First-principles data

Task: estimate the DFT (r2SCAN) result for the (010) face of K2PdS2 (space group Immm, orthorhombic) (outermost layer S, subsurface K2Pd).
Answer: height of occupied surface states above the valence-band maximum (VBM) 0.93 eV and mean tensile surface stress (τ11 + τ22)/2 -0.4 N/m

Q: What does DFT (r2SCAN) give for the (100) surface of AlVO4 (space group I-4) (ending in half a plane of O over O)?
A: The height of occupied surface states above the valence-band maximum (VBM) is 0.48 eV and the mean tensile surface stress (τ11 + τ22)/2 is -0.1 N/m.

Q: What does r2SCAN+rVV10 give for the (10-1) face of Ca2Sb2S5 (space group P21/c, monoclinic) (outermost layer Sb2S, subsurface S)?
A: The height of occupied surface states above the valence-band maximum (VBM) is 0.45 eV, the onset of empty surface states below the bulk CB edge is 0.53 eV and the mean tensile surface stress (τ11 + τ22)/2 is 0.5 N/m.

Q: What does r2SCAN+U give for the (10-1) face of double perovskite Y2CoMnO6 (outermost layer O, subsurface O and O)?
A: The height of occupied surface states above the valence-band maximum (VBM) is 0.11 eV, the onset of empty surface states below the bulk CB edge is 0.67 eV and the mean tensile surface stress (τ11 + τ22)/2 is 1.6 N/m.

Task: estimate the DFT (r2SCAN) result for the (01-12) face of hexaboron monoxide (space group R-3m, rhombohedral) (outermost layer B, subsurface 2 B).
Answer: height of occupied surface states above the valence-band maximum (VBM) 0.29 eV and mean tensile surface stress (τ11 + τ22)/2 -1.8 N/m

Q: What does DFT (r2SCAN) give for the (110) face of tetragonal spinel cupric chromite (outermost layer a half-occupied layer of Cu, subsurface 2 O)?
A: The height of occupied surface states above the valence-band maximum (VBM) is 0.13 eV and the mean tensile surface stress (τ11 + τ22)/2 is -0.7 N/m.

Task: estimate the r2SCAN+U+rVV10 result for the (10-11) face of CdCl2-type nickelous iodide (outermost layer I, subsurface Ni).
Answer: height of occupied surface states above the valence-band maximum (VBM) 0.34 eV and mean tensile surface stress (τ11 + τ22)/2 0.5 N/m

Q: What does r2SCAN+U give for the (10-1) surface of Y3VO5(OH)3 (space group P21/m) (ending in Y over O3H2)?
A: The height of occupied surface states above the valence-band maximum (VBM) is 0.33 eV and the mean tensile surface stress (τ11 + τ22)/2 is 0.8 N/m.